Crystal, Symmetry, Theory, Remark, Result
rhombohedral CuNaF₂, "R3̄m, No. 166", r2SCAN, -, "volume of the conventional unit cell (hexagonal axes, 12 atoms) 164.0 Å³"
orthorhombic SnTiZn₄O₈, "Pmc2₁, No. 26", PBE0, -, cell volume 314.7 Å³; number of formula units Z 2
hexagonal Sn₂AuNi₃, "P6₃/mmc, No. 194", MACE-MPA-0 (machine-learned potential), -, volume of the conventional unit cell 203.6 Å³; number of atoms in the cell 12
tetragonal TiSiC₂, "P4̄m2, No. 115", PBEsol, -, conventional cell volume (4 atoms) 46.53 Å³
Rb2PdBiAs, Ama2, r2SCAN, -, unit-cell volume 692.0 Å³; number of atoms in the cell 20
tetragonal Ge₂ZrTiO₆, "I4mm, No. 107", MACE-MPA-0 (machine-learned potential), -, conventional cell volume 283.4 Å³; number of formula units Z 2; volume per atom 14.17 Å³
monoclinic ordered KTe₀.₅S₁.₅, "P2₁/c, No. 14", r2SCAN+rVV10, -, unit cell volume 740.9 Å³; number of atoms in the cell 24
monoclinic Mg₅PbTe₂Se₄, "Cm, No. 8", PET-OMat-S+D3(BJ) (machine-learned potential), -, conventional cell volume 701.4 Å³; number of atoms in the cell 24
trigonal Mn₆SSeTe₄, "P3m1, No. 156", MACE-MPA-0 (machine-learned potential), -, cell volume V 361.9 Å³; number of formula units Z 1; volume per atom 30.16 Å³
rhombohedral Pb₂SnCd₃Au₉, "R3, No. 146", revPBE, -, "unit cell volume (hexagonal axes, Z = 3) 1057 Å³; volume per atom 23.49 Å³"
trigonal MoWSe₂Te₂, "P3m1, No. 156", PBE+D3(BJ), -, volume of the unit cell 131.2 Å³; number of formula units Z 1
tetragonal TiNi, "I4/mmm, No. 139", EAM (force field), doubtful, conventional cell volume (Z = 16) 452.8 Å³
monoclinic Co₂TaB₂, "C2/m, No. 12", r2SCAN, -, unit cell volume 199.8 Å³; number of formula units Z 4; volume per atom 9.990 Å³
In3As2Sb, Imm2, PET-MAD-S 1.6 (machine-learned potential), -, unit cell volume (12 atoms) 365.4 Å³; volume per atom 30.45 Å³
hexagonal Ni₅Pu, "P6/mmm, No. 191", MACE-MPA-0 (machine-learned potential), -, unit cell volume 81.99 Å³; number of atoms in the cell 6
monoclinic rhodium monosilicide (RhSi), "P2₁/c, No. 14", vdW-DF-cx, -, unit-cell volume (Z = 4) 104.9 Å³